Calculated properties

Pb$_3$Ge$_5$Se$_2$Te$_6$ (Cm, monoclinic) | PET-OMat-S (machine-learned potential) | volume 30 A^3/atom
amorphous SiO$_2$–Ga$_2$O$_3$–ZnO–WO$_3$ (34.5 mol% SiO$_2$, 14.9 mol% Ga$_2$O$_3$, 28.7 mol% ZnO, 21.8 mol% WO$_3$) | r²SCAN+rVV10 (remark: a learned potential made the glass) | ρ 4.49 g cm⁻³
Ca$_3$MgGa (Cmcm, orthorhombic) | r2SCAN meta-GGA | unscreened Drude plasma energy 3.28 eV | minimum Drude plasma frequency over polarization directions 3.16 eV | lowest-energy plasmon 10.25 eV | Q$_{LSP}$ (−ε′/ε″) at 633 nm 0.83 | α$_s$ (opaque sample) 35 % | VLT (10 nm film) 43 %
Li$_3$CaCrN$_3$ (R$\bar{3}$, rhombohedral) | r2SCAN meta-GGA | abs(C$_Q$) for Ca 1.56 MHz | highest nuclear quadrupole resonance frequency of calcium 0.335 MHz | principal component of the electric field gradient at the chromium site 3.60 ×10²¹ V/m² | asymmetry parameter of the electric field gradient at Cr 0.00 | abs(C$_Q$) for Cr 13.0 MHz | highest nuclear quadrupole resonance frequency of chromium 6.52 MHz